[DFT (r2SCAN)] tetragonal Ga4CuPt (space group P4/mmm, tetragonal): phonon-limited resistivity at room temperature along the most conductive direction (r2SCAN) = 10.40 μΩ·cm, maximum-to-minimum directional resistivity ratio from the r²SCAN functional = 1.07, Ziman resistivity ρe-ph at T = 77 K (r²SCAN) = 2.03 μΩ·cm, r2SCAN relative temperature coefficient of the electron-phonon resistivity, d(ln ρ)/dT, at room temperature = 0.350 % per K, Drude relaxation time at room temperature (r2SCAN) = 7.7 fs, intraband plasma energy at the r2SCAN level = 7.72 eV
[DFT (r2SCAN)] rhombohedral ordered Hf0.5Zr0.5N (space group R-3m, rhombohedral): phonon-limited resistivity at room temperature along the most conductive direction (r2SCAN) = 17.71 μΩ·cm, maximum-to-minimum directional resistivity ratio from the r²SCAN functional = 1.22, Ziman resistivity ρe-ph at T = 77 K (r²SCAN) = 2.25 μΩ·cm, r2SCAN relative temperature coefficient of the electron-phonon resistivity, d(ln ρ)/dT, at room temperature = 0.409 % per K, Drude relaxation time at room temperature (r2SCAN) = 4.2 fs, intraband plasma energy at the r2SCAN level = 7.88 eV
[DFT (r2SCAN)] tetragonal GaSc4S3 (space group I4/mmm, tetragonal): phonon-limited resistivity at room temperature along the most conductive direction (r2SCAN) = 23.45 μΩ·cm, maximum-to-minimum directional resistivity ratio from the r²SCAN functional = 1.02, Ziman resistivity ρe-ph at T = 77 K (r²SCAN) = 2.36 μΩ·cm, r2SCAN relative temperature coefficient of the electron-phonon resistivity, d(ln ρ)/dT, at room temperature = 0.391 % per K, Drude relaxation time at room temperature (r2SCAN) = 17.9 fs, intraband plasma energy at the r2SCAN level = 3.39 eV
[DFT (r2SCAN)] orthorhombic ReTb3B7 (space group Cmcm, orthorhombic): phonon-limited resistivity at room temperature along the most conductive direction (r2SCAN) = 107.78 μΩ·cm, maximum-to-minimum directional resistivity ratio from the r²SCAN functional = 1.81, Ziman resistivity ρe-ph at T = 77 K (r²SCAN) = 15.48 μΩ·cm, r2SCAN relative temperature coefficient of the electron-phonon resistivity, d(ln ρ)/dT, at room temperature = 0.434 % per K, Drude relaxation time at room temperature (r2SCAN) = 10.6 fs, intraband plasma energy at the r2SCAN level = 1.79 eV